compound, symmetry, theory, calculated bandgap energy [eV]
NaBiB2O5, C2, hybrid DFT (HSE06), 5.44
Pd4AuIn, C2/m, DFT (LDA), 0.00
Ba2Sr2BiSbO, I4mm, hybrid DFT (HSE06), 1.02
TlGa2F9, P321, hybrid DFT (HSE06), 5.32
MgHgP2O7, P-1, DFT (r2SCAN), 2.74
InAsS3, Cmc21, hybrid DFT (HSE06), 1.50
C10H9N, "P2_1/c, no. 14", hybrid DFT (HSE06), 3.69
Pt5PdTe12, "C2/m, no. 12", hybrid DFT (HSE06), 0.00